With r²SCAN+rVV10, we obtain for FeITh (#164) a net moment of 0.37 μB per atom. With r²SCAN, we obtain for Mg5Pd6Sb (#65) an interband ε2 (3 eV) of 8.4 and an interband ε2 (5 eV) of 5.4. With r²SCAN shifted to the HSE06 gap, we obtain for Cl4GdLa3O4 (#25) a refractive index at long wavelengths of 1.96, an electronic permittivity of 3.86, a refractive index at 589 nm of 2.00, a birefringence at long wavelengths of 0.032, a birefringence at 589 nm of 0.034 and a Abbe number of 45. With r²SCAN+rVV10, we obtain for Ce2MnSe6Tl2 (#12) an energy above hull of 83 meV/atom, a cohesive energy of 4.27 eV/atom, a density of 6.13 g/cm³ and a formation energy with spin-orbit coupling of -1.239 eV/atom. Calculations on Ca2HP (#129) with GGA-PBEsol yield a static permittivity of 21.6. With r²SCAN+rVV10 with HSE06 band edges, we obtain for Ba2TiSi2O8(110) (P4bm) deposited on AgAlS2(110) (I-42d) a valence offset (film less substrate) of -2.44 eV and a conduction offset (film less substrate) of 0.229 eV. Calculations on Bi2Mn4O9 (#15) with r²SCAN yield a volume of 12.2 Å³ per atom. Calculations on AsH4Si2 (#148) with DD-RSH-CAM with spin-orbit coupling yield a calculated excess of the least direct gap over the band gap by DD-RSH-CAM of 0.05 eV. With optB88-vdW, we obtain for GaN5Sc4 (#71) a hole mass (harmonic mean over directions) of 0.410 m_e. With r²SCAN+rVV10, we obtain for C16H22O14P4Pr2 (P-1) a nearest neighbours (H–O) of 0.98 Å, a nearest neighbours (H–C) of 1.08 Å, a nearest neighbours (C–C) of 1.39 Å, a nearest neighbours (P–O) of 1.50 Å and a nearest neighbours (Pr–O) of 2.33 Å. Calculations on Gd5As2O10F (P1) with r²SCAN shifted to the HSE06 gap yield a refractive index at 589 nm (at 18° from c) of 1.94, a refractive index at 589 nm (at 56° from b) of 2.01 and a refractive index at 589 nm (at 15° from a) of 2.01. With r²SCAN+rVV10, we obtain for In3Sm2Te6Y (#12) a nearest neighbours (Y–Te) of 3.09 Å, a nearest neighbours (Sm–Te) of 3.13 Å and a nearest neighbours (In–Te) of 3.36 Å. Calculations on Sc2Pd2GaAl3 (Cm) with r²SCAN yield an energy of formation of -0.81 eV per atom. With r²SCAN+U shifted to the HSE06 gap, we obtain for MgO12Si4Ti2 (#1) a refractive index at 589 nm (at 49° from c) of 1.74, a refractive index at 589 nm (another way at 49° from c) of 1.75 and a refractive index at 589 nm (at 28° from b) of 1.77. With r²SCAN, we obtain for BaSrHfS4 (P21/m) a volume of 29.2 Å³ per atom. With r²SCAN+SOC, we obtain for free holes in CuK2Se4Ta (#70) a highest power factor over relaxation time (300 K) of 11 ×10¹⁰ W/(m K² s), a highest power factor over relaxation time (600 K) of 24 ×10¹⁰ W/(m K² s) and a highest power factor over relaxation time (900 K) of 32 ×10¹⁰ W/(m K² s). With r²SCAN, we obtain for AlLaPt (#62) a resistivity times mean free path along worst axis of 41.4 ×10⁻¹⁶ Ω m². With r²SCAN+rVV10 with HSE06 band edges, we obtain for TbNiSb(110) (F-43m) deposited on Ba3P4(100) (Fdd2) (remark: 4f levels left out) a valence offset (film less substrate) of 0.44 eV and a conduction offset (film less substrate) of -0.18 eV. Calculations on CoGaHfRu (#216) with GGA-PBEsol (remark: doubtful) yield an electron-phonon coupling constant λ of 0.035 and an electrons' mean free path at 300 K of 55.93 nm. Calculations on Fm-3m Cu(111) on Pnma Ca2SiO4(100), fit 2 with r²SCAN+rVV10 yield a shortest distance across of 2.29 Å and an interface dipole of 2.62 eV. With r²SCAN, we obtain for Ni0.38Co0.3Fe0.2B0.12 metallic glass (remark: a learned potential made the glass; some cells are partly ordered) a density of 8.35 g/cm³. Calculations on Fm-3m AgBr(100) on Cmcm Ta3N5(001) with r²SCAN+rVV10 yield a work of separation of 1.06 J/m², a shortest distance across of 2.31 Å and an interface dipole of 1.27 eV. With r²SCAN, we obtain for B6Fe2Nd5 (#166) (remark: 4f moments left out) a log moment slope with log volume of 3.40 and a hydrostatic bulk modulus of 66.8 GPa. Calculations on CoO12Ra4Re2 (#166) with r²SCAN+U yield an electron density of states mass of 5.4 m_e, an effective density of conduction states at 300 K of 3.1e+20 per cm³, a distance to the next conduction band of its spin of 0.05 eV, a distance to the conduction bottom of the other spin of 0.02 eV, a hole mass of 3.2 m_e and a hole density of states mass of 5.6 m_e.